First-principles data

At the r2SCAN+rVV10 level, La8SiSe4S3 (R-3m) shows a shear modulus G of 40.8 GPa, a modulus of elasticity in tension of 104 GPa, a Poisson's ratio of 0.27, a volumetric mass density of 5.88 g/cc, a B of 75.9 GPa and a universal anisotropy of 1.9.
At the r2SCAN+rVV10 shifted to the HSE06 gap level, SrLaCuTe3 (Pnma) shows a long-wavelength index of refraction of 2.82, an electronic contribution to the dielectric constant of 7.94, a real part of the complex refractive index at 589 nm of 3.28, a zero-frequency electronic birefringence Δn(0) of 0.057, a birefringence at 589 nm of 0.058 and a photon energy at which the direct absorption coefficient reaches 1 μm⁻¹ of 1.88 eV.